Calculated properties

compound & symmetry & theory & result \\
\hline
ferroelectric lithium tantalate & R3c, rhombohedral & DFT-r2SCAN & band gap's slope at 300 K (by vibrations at a fixed lattice) -0.80 meV/K; band gap's zero point shift (by vibrations at a fixed lattice) -592 meV; band gap's shift at 300 K (by vibrations at a fixed lattice) -729 meV \\
cubic Mg6TiO8 & Fm-3m, cubic & DFT-r2SCAN & band gap's slope at 300 K -0.56 meV/K; band gap's zero point shift -848 meV; band gap's shift at 300 K -908 meV; band gap's change from 0 to 300 K -60 meV; mean electronic permittivity 3.30 \\
monoclinic Sc2GeTe4 & C2/m, monoclinic & DFT-r2SCAN & band gap's slope at 300 K (by thermal expansion) 0.10 meV/K; band gap's zero point shift (by thermal expansion) 9 meV; band gap's shift at 300 K (by thermal expansion) 31 meV \\
cubic hafnium(IV) nitride & I-43d, cubic & DFT-r2SCAN & band gap's slope at 300 K (by vibrations at a fixed lattice) -0.02 meV/K; band gap's zero point shift (by vibrations at a fixed lattice) -109 meV; band gap's shift at 300 K (by vibrations at a fixed lattice) -104 meV \\
InGeTe3 & P-31m & DFT-r2SCAN & band gap's slope at 300 K (by vibrations at a fixed lattice) -0.19 meV/K; band gap's zero point shift (by vibrations at a fixed lattice) -31 meV; band gap's shift at 300 K (by vibrations at a fixed lattice) -74 meV \\
hexagonal Sr6GaN5 & P63/mcm, hexagonal & DFT-r2SCAN & band gap's slope at 300 K (by vibrations at a fixed lattice) -0.37 meV/K; band gap's zero point shift (by vibrations at a fixed lattice) -185 meV; band gap's shift at 300 K (by vibrations at a fixed lattice) -248 meV \\
tarbuttite (zinc hydroxyphosphate) & - & DFT-r2SCAN & band gap's slope at 300 K (by vibrations at a fixed lattice) -0.83 meV/K; band gap's zero point shift (by vibrations at a fixed lattice) -557 meV; band gap's shift at 300 K (by vibrations at a fixed lattice) -703 meV \\
orthorhombic zinc silicon nitride & Pna21, orthorhombic & DFT-r2SCAN & band gap's slope at 300 K -0.52 meV/K; band gap's zero point shift -389 meV; band gap's shift at 300 K -468 meV; band gap's change from 0 to 300 K -79 meV; mean electronic permittivity 4.80 \\